Na₂Cu₄S₃ (sodium copper sulfide) (C2/m), electrons as charge carriers / HSE06 + SOC / highest power factor over relaxation time (300 K): 2.7 ×10¹⁰ W/(m K² s) / highest power factor over relaxation time (600 K): 8.4 ×10¹⁰ W/(m K² s) / highest power factor over relaxation time (900 K): 15 ×10¹⁰ W/(m K² s)
PdTl₂As₂Se₆ (P3̄) / r2SCAN+rVV10 / field gradient Vzz (Tl): -3.94 ×10²¹ V/m² / field gradient's asymmetry (Tl): 0.00 / field gradient Vzz (As): -15.4 ×10²¹ V/m² / field gradient's asymmetry (As): 0.00 / quadrupole coupling size (As): 116 MHz / highest NQR line (As): 58.0 MHz
Rh₅Ge₂As (Pbam) / r2SCAN / colour CIELAB (L*): 78 / colour CIELAB (a*): -2 / colour CIELAB (b*): 3 / colour CIELAB (C*): 4
Sr₄AuN₂ (strontium gold nitride) (Cmcm) / r2SCAN+rVV10 / interband ε2 (3 eV): 4.7 / interband ε2 (5 eV): 4.4
Yb₂Cs₂AsP (P4mm) / r2SCAN+rVV10 / mean interband ε2 from 800 to 2500 nm: 4.7
non-crystalline InAsSe (atomic ratio In:As:Se = 5:32:63) / r2SCAN with HSE06's shift (remark: a learned potential made the glass; this method failed a lab check: Tauc gap, between like materials) / calculated Tauc gap: 1.520 eV
CaIrB (calcium iridium boride) (Cmce) / r2SCAN / interband ε2 (0.5 eV): 57 / interband ε2 (0.75 eV): 19 / interband ε2 (1 eV): 21 / interband ε2 (1.25 eV): 25 / interband ε2 (1.5 eV): 16 / interband ε2 (2 eV): 12
HfGe₂O₆(100) surface (C2/c), outermost layer O, subsurface Hf, from the bulk band edges / r2SCAN / surface ionization energy: 8.24 eV